Simulation summary

Calculations on orthorhombic GeTe4Zr in No. 36 with HSE06 with spin–orbit coupling yield a undoped conductivity over relaxation time (c, 300 K) of 9.2e-06 ×10¹⁸ per Ω m s, a undoped conductivity over relaxation time (c, 600 K) of 0.0098 ×10¹⁸ per Ω m s and a undoped conductivity over relaxation time (c, 900 K) of 0.12 ×10¹⁸ per Ω m s.

With HSE06 with spin–orbit coupling, we obtain for Bi-I a undoped conductivity over relaxation time (300 K) of 5.5 ×10¹⁸ per Ω m s, a undoped conductivity over relaxation time (600 K) of 10 ×10¹⁸ per Ω m s and a undoped conductivity over relaxation time (900 K) of 19 ×10¹⁸ per Ω m s.

Calculations on orthorhombic Ba2O3Pd in No. 71 with HSE06 with spin–orbit coupling yield a undoped conductivity over relaxation time (900 K) of 0.00046 ×10¹⁸ per Ω m s.

Calculations on tetragonal Ag2GaInTe4 in No. 82 with r2SCAN with spin–orbit coupling (remark: The undoped crystal's own electrons and holes change the coefficient by 10 μV/K or more up to 10¹⁸ per cm³ at 600 K and up to 10¹⁹ at 900 K, and the second set's often at heavier doping and lower temperature too. Those values hang on the gap, and on giving electrons and holes the same relaxation time. r2SCAN usually makes a gap too narrow. HSE06 gives these bands a gap of 0.93 eV) yield a undoped conductivity over relaxation time (a, 300 K) of 2.9e-05 ×10¹⁸ per Ω m s, a undoped conductivity over relaxation time (a, 600 K) of 0.015 ×10¹⁸ per Ω m s, a undoped conductivity over relaxation time (a, 900 K) of 0.15 ×10¹⁸ per Ω m s, a undoped conductivity over relaxation time (c, 300 K) of 3.4e-05 ×10¹⁸ per Ω m s, a undoped conductivity over relaxation time (c, 600 K) of 0.016 ×10¹⁸ per Ω m s and a undoped conductivity over relaxation time (c, 900 K) of 0.16 ×10¹⁸ per Ω m s.

With r2SCAN with spin–orbit coupling, we obtain for orthorhombic ordered HgSe0.25S0.75 in No. 31 (remark: The undoped crystal's own electrons and holes change the coefficient by 10 μV/K or more up to 10¹⁹ per cm³ at 300 K, up to 10²⁰ at 600 K and up to 10²⁰ at 900 K, and the second set's often at heavier doping and lower temperature too. Those values, of which some even have their sign reversed, hang on the overlap, and on giving electrons and holes the same relaxation time. r2SCAN can close a real gap) a undoped conductivity over relaxation time (c, 300 K) of 0.66 ×10¹⁸ per Ω m s, a undoped conductivity over relaxation time (c, 600 K) of 1.8 ×10¹⁸ per Ω m s and a undoped conductivity over relaxation time (c, 900 K) of 3.3 ×10¹⁸ per Ω m s.

With r2SCAN with spin–orbit coupling, we obtain for orthorhombic GeO in No. 31 a undoped conductivity over relaxation time (a, 600 K) of 4.2e-05 ×10¹⁸ per Ω m s, a undoped conductivity over relaxation time (a, 900 K) of 0.0045 ×10¹⁸ per Ω m s, a undoped conductivity over relaxation time (b, 600 K) of 4e-05 ×10¹⁸ per Ω m s, a undoped conductivity over relaxation time (b, 900 K) of 0.0042 ×10¹⁸ per Ω m s, a undoped conductivity over relaxation time (c, 600 K) of 6e-05 ×10¹⁸ per Ω m s and a undoped conductivity over relaxation time (c, 900 K) of 0.0065 ×10¹⁸ per Ω m s.

With r2SCAN with spin–orbit coupling, we obtain for CuSnAsS4 in Imma (remark: The undoped crystal's own electrons and holes change the coefficient by 10 μV/K or more up to 10¹⁸ per cm³ at 300 K, up to 10¹⁹ at 600 K and up to 10²⁰ at 900 K, and the second set's often at heavier doping and lower temperature too. Those values, of which some even have their sign reversed, hang on the gap, and on giving electrons and holes the same relaxation time. r2SCAN usually makes a gap too narrow. HSE06 gives these bands a gap of 0.66 eV) a undoped conductivity over relaxation time (300 K) of 0.0098 ×10¹⁸ per Ω m s, a undoped conductivity over relaxation time (600 K) of 0.48 ×10¹⁸ per Ω m s and a undoped conductivity over relaxation time (900 K) of 2.3 ×10¹⁸ per Ω m s.

With r2SCAN with spin–orbit coupling, we obtain for monoclinic Hg2MgTe3 in No. 9 (remark: The undoped crystal's own electrons and holes change the coefficient by 10 μV/K or more up to 10¹⁸ per cm³ at 600 K and up to 10¹⁹ at 900 K, and the second set's often at heavier doping and lower temperature too. Those values, of which some even have their sign reversed, hang on the gap, and on giving electrons and holes the same relaxation time. r2SCAN usually makes a gap too narrow. HSE06 gives these bands a gap of 0.77 eV) a undoped conductivity over relaxation time (best conducting, 300 K) of 0.00017 ×10¹⁸ per Ω m s, a undoped conductivity over relaxation time (best conducting, 600 K) of 0.038 ×10¹⁸ per Ω m s, a undoped conductivity over relaxation time (best conducting, 900 K) of 0.28 ×10¹⁸ per Ω m s, a undoped conductivity over relaxation time (second, 300 K) of 0.00016 ×10¹⁸ per Ω m s, a undoped conductivity over relaxation time (second, 600 K) of 0.037 ×10¹⁸ per Ω m s and a undoped conductivity over relaxation time (second, 900 K) of 0.28 ×10¹⁸ per Ω m s.

With r2SCAN with spin–orbit coupling, we obtain for tetragonal As4Mg2SiSn in No. 82 a undoped conductivity over relaxation time (a, 900 K) of 0.00048 ×10¹⁸ per Ω m s and a undoped conductivity over relaxation time (c, 900 K) of 0.00046 ×10¹⁸ per Ω m s.

With r2SCAN with spin–orbit coupling, we obtain for orthorhombic AsLaTe in No. 62 (remark: The undoped crystal's own electrons and holes change the coefficient by 10 μV/K or more up to 10¹⁸ per cm³ at 300 K, up to 10¹⁹ at 600 K and up to 10²⁰ at 900 K, and the second set's often at heavier doping and lower temperature too. Those values hang on the gap, and on giving electrons and holes the same relaxation time. r2SCAN usually makes a gap too narrow. HSE06 gives these bands a gap of 0.39 eV) a undoped conductivity over relaxation time (a, 300 K) of 0.049 ×10¹⁸ per Ω m s, a undoped conductivity over relaxation time (a, 600 K) of 0.80 ×10¹⁸ per Ω m s, a undoped conductivity over relaxation time (a, 900 K) of 2.2 ×10¹⁸ per Ω m s, a undoped conductivity over relaxation time (b, 300 K) of 0.054 ×10¹⁸ per Ω m s, a undoped conductivity over relaxation time (b, 600 K) of 1.1 ×10¹⁸ per Ω m s and a undoped conductivity over relaxation time (b, 900 K) of 4.1 ×10¹⁸ per Ω m s.

With HSE06 with spin–orbit coupling, we obtain for rhombohedral BiScSe3 in No. 160 a undoped conductivity over relaxation time (a, 300 K) of 4.3e-06 ×10¹⁸ per Ω m s, a undoped conductivity over relaxation time (a, 600 K) of 0.0058 ×10¹⁸ per Ω m s, a undoped conductivity over relaxation time (a, 900 K) of 0.087 ×10¹⁸ per Ω m s, a undoped conductivity over relaxation time (c, 300 K) of 4.8e-06 ×10¹⁸ per Ω m s, a undoped conductivity over relaxation time (c, 600 K) of 0.0052 ×10¹⁸ per Ω m s and a undoped conductivity over relaxation time (c, 900 K) of 0.065 ×10¹⁸ per Ω m s.

With r2SCAN with spin–orbit coupling, we obtain for AgCd2GaS4 in Pmn21 a undoped conductivity over relaxation time (900 K) of 0.00039 ×10¹⁸ per Ω m s.